We ran SOGGA on Pd2AuSn2 in P3m1 and found that its density of states within about 0.2 eV of the Fermi level is 0.369 states/eV per atom.
We ran optB88-vdW on AgIn2 in P4/mmm and found that its density of states within about 0.2 eV of the Fermi level is 0.358 states/eV per atom.
When WFe3Si2 in P4/mmm is calculated with PBEsol, the density of states within about 0.2 eV of the Fermi level is 0.534 states/eV per atom.
We ran AM05 on Hf5W2 in R-3m (remark: doubtful: the cells may differ in a second way, such as a distortion that only some of them made, so their differences needn't come from the stated change) and found that its density of states within about 0.2 eV of the Fermi level is 1.460 states/eV per atom.
We ran vdW-DF-cx on MgIn2 in I4/mmm (uniaxial strain ∥ [110]: +3%) and found that its density of states within about 0.2 eV of the Fermi level is 0.439 states/eV per atom, its mean Fermi velocity is 11.20 10⁵ m/s, its energy relative to the unstrained cell is 1.580 meV/atom and its uniaxial stress, positive in tension is 0.728 GPa.
When the (100) surface of YNi2SiP in I4mm (7.7 Å thick film) is calculated with PBEsol, the density of states within about 0.2 eV of the Fermi level is 0.633 states/eV per atom.
When D019 Co3Pt (ferromagnetic alignment) is calculated with PBEsol+SOC, the density of states within about 0.2 eV of the Fermi level is 0.770 states/eV per atom, the largest spin moment on one atom is 1.728 μB and the largest orbital moment on one atom, in size is 0.076 μB.
We ran HSEsol on the (100) surface of Sc5SiSe4 in I4/m (8.6 Å thick film) and found that its density of states within about 0.2 eV of the Fermi level is 0.387 states/eV per atom.
We ran r2SCAN+SOC on Ta2Mo in Fmmm and found that its density of states within about 0.2 eV of the Fermi level is 0.892 states/eV per atom and its mean Fermi velocity is 5.686 10⁵ m/s.
We ran PBEsol on V in Im-3m (+2% biaxial strain in the (111) plane, other dimensions held) and found that its density of states within about 0.2 eV of the Fermi level is 1.815 states/eV per atom, its mean Fermi velocity is 3.893 10⁵ m/s, its energy relative to the unstrained cell is 12.12 meV/atom and its mean in-plane stress, positive in tension is 7.314 GPa.
When CuIn4 in Im-3m is calculated with PBEsol, the density of states within about 0.2 eV of the Fermi level is 0.390 states/eV per atom.
We ran AM05 on Sc2NiSb in Amm2 (on the lattice of Sc2NiAs) and found that its density of states within about 0.2 eV of the Fermi level is 0.661 states/eV per atom and its mean Fermi velocity is 2.745 10⁵ m/s.